crystal & symmetry & theory & result \\
\hline
intermetallic LiRuGa₂ & Fm3̄m & PET-OMAD-S (machine-learned potential) & unit cell volume (16 atoms) 214.0 Å³ \\
Li2Zr5N7 & I4/mmm & PBEsol & unit cell volume (28 atoms) 318.1 Å³ \\
lead bismuth tantalum oxide Pb₂BiTaO₆ & Pmm2 & rVV10 & unit cell volume 173.3 Å³; number of formula units Z 1 \\
B2 TiCo & Pm3̄m & MACE-MPA-0 (a learned potential that was trained on PBE), at its own relaxed structure and not DFT's & unit cell volume 26.54 Å³; number of atoms in the cell 2 \\
cesium thallium cerium telluride Cs₃TlCe₂Te₆ & C2/m & r²SCAN+rVV10 & cell volume (24 atoms) 999.8 Å³; volume per atom 41.66 Å³ \\
LaTiSbO₆ & P312 & r²SCAN+rVV10 & unit cell volume 121.5 Å³; number of formula units Z 1 \\
lutetium scandium thallium selenide LuScTl₂Se₄ & P2/m & WC & unit cell volume (Z = 1) 210.6 Å³ \\
ruthenium iridium oxide RuIrO₃ & P1̄ & r2SCAN & unit-cell volume (80 atoms) 881.6 Å³ \\